optB88-vdW predicts that tetragonal AlInP2 (space group I-42d) has a cell volume V of 372.5 Å³ and a number of formula units Z of 4.
SevenNet-l3i5 (machine-learned potential) predicts that orthorhombic InPS3 (space group Immm) has a cell volume V of 533.4 Å³, a number of atoms in the cell of 20 and a volume per atom of 26.67 Å³.
WC gives cubic BiI6InRb2 (space group Fm-3m) a cell volume V (40 atoms) of 1890 Å³.
PET-OMat-S+D3(BJ) (machine-learned potential) gives monoclinic Cd5PbS2Se3Te (space group Cm) a cell volume V (Z = 2) of 718.0 Å³ and a volume per atom of 29.92 Å³.
PBE predicts that tetragonal AgAuF4 (space group I4/mcm) has a cell volume V (24 atoms) of 380.7 Å³ and a volume per atom of 15.86 Å³.
r²SCAN+rVV10 gives trigonal Hg2S2W (space group P3m1) a cell volume V of 106.3 Å³, a number of atoms in the cell of 5 and a volume per atom of 21.26 Å³.
PET-OMAD-S (machine-learned potential) gives monoclinic In2Nb5 (space group C2/m) a cell volume V of 259.2 Å³ and a number of atoms in the cell of 14.
PBEsol predicts that monoclinic HfIr6Sc4Ti (space group C2/m) has a cell volume V of 387.1 Å³ and a number of formula units Z of 2.
r²SCAN+rVV10 gives SbAsTeSe2 (space group R3m) a cell volume V (hexagonal axes, 15 atoms) of 402.3 Å³ and a volume per atom of 26.82 Å³.
r2SCAN predicts that Ta2AlC MAX phase (space group P63/mmc) has a cell volume V of 114.1 Å³ and a number of formula units Z of 2.
rigid-ion Morse (force field) predicts that monoclinic GeMg2O6Si (space group C2/m) has a cell volume V of 181.0 Å³ and a number of formula units Z of 2.
optB88-vdW gives tetragonal AgHf2 (space group I4/mmm) a cell volume V (Z = 2) of 122.8 Å³.
PBEsol predicts that tetragonal Ba2H2Te (space group I4/mmm) has a cell volume V (10 atoms) of 255.8 Å³ and a volume per atom of 25.58 Å³.
HSE06 predicts that rhombohedral GeO3Ti (space group R-3) (remark: doubtful: it relaxed to a cell whose proportions differ from the given one's by over 8%) has a cell volume V (hexagonal axes) of 471.2 Å³ and a number of atoms in the cell of 30.
PBE gives hcp Ni a cell volume V of 21.80 Å³ and a number of atoms in the cell of 2.
SevenNet-0 (machine-learned potential) predicts that rhombohedral Ge9Pb (space group R3m) has a cell volume V (hexagonal axes) of 773.6 Å³, a number of formula units Z of 3 and a volume per atom of 25.79 Å³.
PET-OMat-S (machine-learned potential) gives Pt2Sn3 (space group P63/mmc) a cell volume V of 223.5 Å³, a number of atoms in the cell of 10 and a volume per atom of 22.35 Å³.
PBEsol predicts that tetragonal LaMgSn (space group P4/nmm) has a cell volume V of 165.0 Å³ and a number of atoms in the cell of 6.
r2SCAN predicts that tetragonal Li5O4Pr (space group I-4) has a cell volume V (Z = 2) of 192.2 Å³.
r2SCAN gives orthorhombic Mo2NbTa4 (space group Cmmm) a cell volume V of 248.7 Å³ and a number of atoms in the cell of 14.
PET-MAD-S 1.6+D3(BJ) (machine-learned potential) predicts that Ca8BiSbTe4Br2 (space group C222) has a cell volume V (32 atoms) of 1002 Å³.
r2SCAN gives quasi-skutterudite Ca3Ir4Sn13 a cell volume V (40 atoms) of 930.8 Å³.
rev-vdW-DF2 gives trigonal ordered TiS0.5Te1.5 (space group P3m1) a cell volume V (6 atoms) of 151.2 Å³ and a volume per atom of 25.20 Å³.
PET-MAD-S 1.6 (machine-learned potential) gives trigonal Cd5SSe5Zn (space group P3m1) a cell volume V of 326.7 Å³ and a number of atoms in the cell of 12.